DFT results

Br6 Cd1 In1 Rb1 (space group P312)
functional: r2SCAN+rVV10 shifted to the HSE06 gap
E$_{onset}$ (direct absorption, α = 1/μm): 4.10 eV
calculated E$_{onset}$ − E$_{g}$: 0.21 eV
E$_{onset}$ (direct absorption, α = 10/μm): 4.55 eV
direct-transition absorption coefficient α(589 nm): 0.00 per μm
maximum theoretical PV efficiency for a 0.5-micrometer-thick absorber (direct absorption only): 0.0 %

C$_{12}$H$_{16}$N$_{2}$ (space group P2$_{1}$/c)
functional: r2SCAN+rVV10 shifted to the HSE06 gap
E$_{onset}$ (direct absorption, α = 1/μm): 7.01 eV
calculated E$_{onset}$ − E$_{g}$: 0.03 eV
direct-transition absorption coefficient α(589 nm): 0.00 per μm
maximum theoretical PV efficiency for a 0.5-micrometer-thick absorber (direct absorption only): 0.0 %

C$_{12}$H$_{18}$Cl$_{2}$N$_{2}$O$_{2}$ (space group P$\bar{1}$)
functional: r2SCAN+rVV10 shifted to the HSE06 gap
E$_{onset}$ (direct absorption, α = 1/μm): 4.12 eV
calculated E$_{onset}$ − E$_{g}$: 0.14 eV
direct-transition absorption coefficient α(589 nm): 0.00 per μm
maximum theoretical PV efficiency for a 0.5-micrometer-thick absorber (direct absorption only): 0.0 %

NaUVO6 (space group P21/c)
functional: r2SCAN shifted to the HSE06 gap
E$_{onset}$ (direct absorption, α = 1/μm): 3.89 eV
calculated E$_{onset}$ − E$_{g}$: 0.04 eV
E$_{onset}$ (direct absorption, α = 10/μm): 4.22 eV
direct-transition absorption coefficient α(589 nm): 0.00 per μm
maximum theoretical PV efficiency for a 0.5-micrometer-thick absorber (direct absorption only): 0.1 %

Sn(SCN)F (space group Pnma)
functional: r2SCAN+rVV10 shifted to the HSE06 gap
E$_{onset}$ (direct absorption, α = 1/μm): 3.93 eV
calculated E$_{onset}$ − E$_{g}$: 0.37 eV
E$_{onset}$ (direct absorption, α = 10/μm): 4.03 eV
direct-transition absorption coefficient α(589 nm): 0.00 per μm
maximum theoretical PV efficiency for a 0.5-micrometer-thick absorber (direct absorption only): 0.1 %

C$_{2}$H$_{12}$FN$_{6}$O$_{3}$P (space group Cm)
functional: r2SCAN+rVV10 shifted to the HSE06 gap
E$_{onset}$ (direct absorption, α = 1/μm): 6.87 eV
calculated E$_{onset}$ − E$_{g}$: 0.37 eV
E$_{onset}$ (direct absorption, α = 10/μm): 7.15 eV
direct-transition absorption coefficient α(589 nm): 0.00 per μm
maximum theoretical PV efficiency for a 0.5-micrometer-thick absorber (direct absorption only): 0.0 %

Br4 H2 Tm1 Y1 (space group P$\bar{6}$m2)
functional: r2SCAN+rVV10 shifted to the HSE06 gap
remark: 4f levels left out
E$_{onset}$ (direct absorption, α = 1/μm): 4.67 eV
calculated E$_{onset}$ − E$_{g}$: 0.10 eV
E$_{onset}$ (direct absorption, α = 10/μm): 4.98 eV
direct-transition absorption coefficient α(589 nm): 0.00 per μm
maximum theoretical PV efficiency for a 0.5-micrometer-thick absorber (direct absorption only): 0.0 %

Rb2KRhF6 (space group I4/m)
functional: r2SCAN shifted to the HSE06 gap
E$_{onset}$ (direct absorption, α = 1/μm): 4.90 eV
calculated E$_{onset}$ − E$_{g}$: 0.21 eV
E$_{onset}$ (direct absorption, α = 10/μm): 8.18 eV
direct-transition absorption coefficient α(589 nm): 0.00 per μm
maximum theoretical PV efficiency for a 0.5-micrometer-thick absorber (direct absorption only): 0.0 %

Ba1 Mn2 O8 P2 (space group C2)
functional: r2SCAN+U shifted to the HSE06 gap
E$_{onset}$ (direct absorption, α = 1/μm): 5.94 eV
calculated E$_{onset}$ − E$_{g}$: 1.35 eV
E$_{onset}$ (direct absorption, α = 10/μm): 7.41 eV
direct-transition absorption coefficient α(589 nm): 0.00 per μm
maximum theoretical PV efficiency for a 0.5-micrometer-thick absorber (direct absorption only): 0.0 %

F7 K3 N2 O6 Sb2 (space group C2/m)
functional: r2SCAN shifted to the HSE06 gap
E$_{onset}$ (direct absorption, α = 1/μm): 4.98 eV
calculated E$_{onset}$ − E$_{g}$: 0.02 eV
E$_{onset}$ (direct absorption, α = 10/μm): 5.26 eV
direct-transition absorption coefficient α(589 nm): 0.00 per μm
maximum theoretical PV efficiency for a 0.5-micrometer-thick absorber (direct absorption only): 0.0 %

Ba2 S7 Si2 Zn1 (space group C2/c)
functional: r2SCAN+rVV10 shifted to the HSE06 gap
E$_{onset}$ (direct absorption, α = 1/μm): 4.31 eV
calculated E$_{onset}$ − E$_{g}$: 0.41 eV
E$_{onset}$ (direct absorption, α = 10/μm): 4.72 eV
direct-transition absorption coefficient α(589 nm): 0.00 per μm
maximum theoretical PV efficiency for a 0.5-micrometer-thick absorber (direct absorption only): 0.0 %

Co1 Fe1 Li1 O4 (space group Imma)
functional: r2SCAN+U shifted to the HSE06 gap
E$_{onset}$ (direct absorption, α = 1/μm): 3.09 eV
calculated E$_{onset}$ − E$_{g}$: 0.15 eV
E$_{onset}$ (direct absorption, α = 10/μm): 3.47 eV
direct-transition absorption coefficient α(589 nm): 0.00 per μm
maximum theoretical PV efficiency for a 0.5-micrometer-thick absorber (direct absorption only): 3.4 %

K3BiCl6 (space group P21/c)
functional: r2SCAN shifted to the HSE06 gap + spin-orbit coupling
E$_{onset}$ (direct absorption, α = 1/μm): 4.01 eV
calculated E$_{onset}$ − E$_{g}$: 0.05 eV
E$_{onset}$ (direct absorption, α = 10/μm): 4.01 eV
direct-transition absorption coefficient α(589 nm): 0.00 per μm
maximum theoretical PV efficiency for a 0.5-micrometer-thick absorber (direct absorption only): 0.0 %

Rb$_{2}$Mn$_{2}$C$_{12}$O$_{12}$·2H$_{2}$O (space group P2$_{1}$/c)
functional: r2SCAN+rVV10 shifted to the HSE06 gap
E$_{onset}$ (direct absorption, α = 1/μm): 3.39 eV
calculated E$_{onset}$ − E$_{g}$: 0.00 eV
direct-transition absorption coefficient α(589 nm): 0.00 per μm
maximum theoretical PV efficiency for a 0.5-micrometer-thick absorber (direct absorption only): 0.8 %

F4 O2 Pu1 Tl2 (space group C2/m)
functional: r2SCAN shifted to the HSE06 gap
E$_{onset}$ (direct absorption, α = 1/μm): 3.84 eV
calculated E$_{onset}$ − E$_{g}$: 0.69 eV
E$_{onset}$ (direct absorption, α = 10/μm): 5.07 eV
direct-transition absorption coefficient α(589 nm): 0.00 per μm
maximum theoretical PV efficiency for a 0.5-micrometer-thick absorber (direct absorption only): 0.5 %

At1 H1 Ra1 (space group P4/nmm)
functional: r2SCAN shifted to the HSE06 gap + spin-orbit coupling
E$_{onset}$ (direct absorption, α = 1/μm): 3.59 eV
calculated E$_{onset}$ − E$_{g}$: 0.46 eV
E$_{onset}$ (direct absorption, α = 10/μm): 4.03 eV
direct-transition absorption coefficient α(589 nm): 0.00 per μm
maximum theoretical PV efficiency for a 0.5-micrometer-thick absorber (direct absorption only): 0.9 %

Na1 Np1 O6 Sr2 (space group P2$_{1}$/c)
functional: r2SCAN shifted to the HSE06 gap + spin-orbit coupling
E$_{onset}$ (direct absorption, α = 1/μm): 2.92 eV
calculated E$_{onset}$ − E$_{g}$: 0.01 eV
E$_{onset}$ (direct absorption, α = 10/μm): 4.78 eV
direct-transition absorption coefficient α(589 nm): 0.00 per μm
maximum theoretical PV efficiency for a 0.5-micrometer-thick absorber (direct absorption only): 4.5 %

K2 O12 Te3 Zr1 (space group R$\bar{3}$m)
functional: r2SCAN shifted to the HSE06 gap
E$_{onset}$ (direct absorption, α = 1/μm): 4.35 eV
calculated E$_{onset}$ − E$_{g}$: 0.79 eV
E$_{onset}$ (direct absorption, α = 10/μm): 4.74 eV
direct-transition absorption coefficient α(589 nm): 0.00 per μm
maximum theoretical PV efficiency for a 0.5-micrometer-thick absorber (direct absorption only): 0.0 %

Ag2 F9 Rb3 (space group P$\bar{3}$m1)
functional: r2SCAN shifted to the HSE06 gap
E$_{onset}$ (direct absorption, α = 1/μm): 2.85 eV
calculated E$_{onset}$ − E$_{g}$: 0.01 eV
E$_{onset}$ (direct absorption, α = 10/μm): 2.87 eV
direct-transition absorption coefficient α(589 nm): 0.00 per μm
maximum theoretical PV efficiency for a 0.5-micrometer-thick absorber (direct absorption only): 6.4 %

Cl5 Cs6 I1 (space group C2/m)
functional: r2SCAN+rVV10 shifted to the HSE06 gap
E$_{onset}$ (direct absorption, α = 1/μm): 5.51 eV
calculated E$_{onset}$ − E$_{g}$: 0.09 eV
E$_{onset}$ (direct absorption, α = 10/μm): 6.22 eV
direct-transition absorption coefficient α(589 nm): 0.00 per μm
maximum theoretical PV efficiency for a 0.5-micrometer-thick absorber (direct absorption only): 0.0 %

NaSr2AcS4 (space group P2/m)
functional: r2SCAN+rVV10 shifted to the HSE06 gap
E$_{onset}$ (direct absorption, α = 1/μm): 3.50 eV
calculated E$_{onset}$ − E$_{g}$: 0.71 eV
E$_{onset}$ (direct absorption, α = 10/μm): 3.90 eV
direct-transition absorption coefficient α(589 nm): 0.00 per μm
maximum theoretical PV efficiency for a 0.5-micrometer-thick absorber (direct absorption only): 2.1 %

cobaltic fluoride (space group P4/mbm)
functional: r2SCAN+U shifted to the HSE06 gap
E$_{onset}$ (direct absorption, α = 1/μm): 4.30 eV
calculated E$_{onset}$ − E$_{g}$: 0.12 eV
E$_{onset}$ (direct absorption, α = 10/μm): 4.87 eV
direct-transition absorption coefficient α(589 nm): 0.00 per μm
maximum theoretical PV efficiency for a 0.5-micrometer-thick absorber (direct absorption only): 0.0 %

YMnGeO5 (space group P-1)
functional: r2SCAN+U shifted to the HSE06 gap
E$_{onset}$ (direct absorption, α = 1/μm): 3.33 eV
calculated E$_{onset}$ − E$_{g}$: 0.21 eV
E$_{onset}$ (direct absorption, α = 10/μm): 4.37 eV
direct-transition absorption coefficient α(589 nm): 0.00 per μm
maximum theoretical PV efficiency for a 0.5-micrometer-thick absorber (direct absorption only): 1.9 %

Am1 F2 O2 (space group R$\bar{3}$m)
functional: r2SCAN+rVV10 shifted to the HSE06 gap
E$_{onset}$ (direct absorption, α = 1/μm): 5.37 eV
calculated E$_{onset}$ − E$_{g}$: 1.01 eV
E$_{onset}$ (direct absorption, α = 10/μm): 5.72 eV
direct-transition absorption coefficient α(589 nm): 0.00 per μm
maximum theoretical PV efficiency for a 0.5-micrometer-thick absorber (direct absorption only): 0.0 %